Calculated properties

Formula  Space group  Method  Remark  Pugh ratio (K/G)  Longitudinal elastic wave velocity (vl) [km s⁻¹]  Transverse elastic wave velocity vt [km s⁻¹]  Mean sound velocity vm [km s⁻¹]  Debye temperature (ΘD) [K]  Minimum lattice thermal conductivity [W m⁻¹ K⁻¹]  measured
Sc4BiAsTe2  #10  DFT (r2SCAN)  metallic, and in good metals electrons carry most of the heat  1.63  4.59  2.67  2.96  303  0.65  -
rhombohedral BN  -  r²SCAN+rVV10  -  1.43  11.0  6.61  7.31  1053  3.2  BN (cubic, F-43m): longitudinal speed of sound = 16365 m/s (polycrystal, sintered single-phase compact); BN (zincblende, F-43m): transverse speed of sound = 10780 m/s (orientational average, from measured elastic moduli), Debye temperature = 1700 K (derived from infrared spectrum, infrared spectroscopy)
K3BS3  #14  r²SCAN+rVV10  -  2.15  3.98  2.13  2.38  242  0.53  -
CuMn5(PO4)4  #4  r²SCAN+U  -  1.89  5.70  3.17  3.53  459  1.3  -
NbMnFeAl  #216  DFT (r2SCAN)  metallic, and in good metals electrons carry most of the heat  2.15  5.94  3.18  3.55  434  1.2  -
Zr5CuSb3  #193  DFT (r2SCAN)  metallic, and in good metals electrons carry most of the heat  1.70  5.31  3.05  3.39  367  0.84  -
ErMoB4  #55  DFT (r2SCAN)  -  1.12  7.80  4.98  5.47  746  2.1  -
Ba3MoN3  #176  r²SCAN+rVV10  metallic, and in good metals electrons carry most of the heat  1.88  3.80  2.12  2.36  243  0.54  -
GdScGeH  #139  DFT (r2SCAN)  metallic, and in good metals electrons carry most of the heat  1.32  4.93  3.02  3.34  380  0.89  -
Sr3Ga2Ge4  #12  DFT (r2SCAN)  metallic, and in good metals electrons carry most of the heat  1.52  4.24  2.51  2.78  284  0.61  -
SrRhSi  #198  DFT (r2SCAN)  metallic, and in good metals electrons carry most of the heat  7.00  4.25  1.47  1.67  176  0.50  -
Li4Sr3Si2N6  #12  DFT (r2SCAN)  -  1.47  6.93  4.14  4.58  593  1.6  -
CaAl2O(BO3)2  #167  DFT (r2SCAN)  -  2.77  8.22  4.06  4.55  576  1.6  -
Sr3Ga2Al3  #194  DFT (r2SCAN)  metallic, and in good metals electrons carry most of the heat  1.42  4.72  2.84  3.14  318  0.67  -
C16H14O10  #2  r²SCAN+rVV10  -  2.60  4.29  2.16  2.43  350  1.1  -
ScMg14Zn  #123  DFT (r2SCAN)  metallic, and in good metals electrons carry most of the heat  2.30  5.57  2.92  3.26  347  0.81  -